Q: What does r²SCAN+U give for TlIn2NpCl6 (C2/m)?
A: The formation energy relative to the convex hull is 65 meV/atom and the density is 4.22 g cm⁻³.

Q: What does r²SCAN+rVV10 give for Tl2PmSmSe4 (P2/m) (remark: 4f levels left out)?
A: The formation energy relative to the convex hull is 0.0 meV/atom, the density is 7.11 g cm⁻³ and the energy of formation including the spin-orbit interaction is -1.562 eV atom⁻¹.

Task: estimate the r²SCAN+rVV10 result for WO2F2 (Cc).
Answer: formation energy relative to the convex hull 0.0 meV/atom, cohesive energy of the solid 5.82 eV atom⁻¹, density 6.80 g cm⁻³ and energy of formation including the spin-orbit interaction -2.631 eV atom⁻¹

Task: estimate the r²SCAN+rVV10 result for Cs2RbPdO2 (Pnnm).
Answer: formation energy relative to the convex hull 77 meV/atom, cohesive energy of the solid 3.10 eV atom⁻¹ and density 5.09 g cm⁻³

Task: estimate the r²SCAN+U result for Na2PbPuI8 (P2/m).
Answer: formation energy relative to the convex hull 73 meV/atom and density 4.87 g cm⁻³

Task: estimate the DFT (r2SCAN) result for K3(AsF6)Cl2 (C2/m).
Answer: formation energy relative to the convex hull 59 meV/atom, cohesive energy of the solid 3.56 eV atom⁻¹ and density 2.42 g cm⁻³

Task: estimate the r²SCAN+U result for Cu2Fe3Sn(PO4)6 (P1).
Answer: formation energy relative to the convex hull 58 meV/atom, density 3.75 g cm⁻³ and energy of formation including the spin-orbit interaction -2.037 eV atom⁻¹

Q: What does r²SCAN+U give for MnWO4 (Cmcm)?
A: The formation energy relative to the convex hull is 74 meV/atom and the density is 5.84 g cm⁻³.
Experiment gives MnWO4 (monoclinic, P2/c) a density of 7.2 g/cm³ (298 K).

Q: What does r²SCAN+rVV10 give for Rb2TlCaBr5 (P4/mmm)?
A: The formation energy relative to the convex hull is 89 meV/atom, the cohesive energy of the solid is 3.32 eV atom⁻¹, the density is 3.81 g cm⁻³ and the energy of formation including the spin-orbit interaction is -1.778 eV atom⁻¹.

Q: What does DFT (r2SCAN) give for MgCd2O3 (Cc)?
A: The formation energy relative to the convex hull is 108 meV/atom, the cohesive energy of the solid is 3.78 eV atom⁻¹ and the density is 5.63 g cm⁻³.

Q: What does r²SCAN+rVV10 give for C8H18I4Si2 (P-1)?
A: The formation energy relative to the convex hull is 42 meV/atom, the cohesive energy of the solid is 3.95 eV atom⁻¹, the density is 2.60 g cm⁻³ and the energy of formation including the spin-orbit interaction is -0.219 eV atom⁻¹.

Task: estimate the DFT (r2SCAN) result for BaB2S4 (P2_1/c).
Answer: formation energy relative to the convex hull 12 meV/atom, cohesive energy of the solid 4.89 eV atom⁻¹ and density 3.35 g cm⁻³

Task: estimate the r²SCAN+rVV10 result for RbGaSbH (P3m1).
Answer: formation energy relative to the convex hull 0.0 meV/atom, cohesive energy of the solid 2.67 eV atom⁻¹, density 4.49 g cm⁻³ and energy of formation including the spin-orbit interaction -0.426 eV atom⁻¹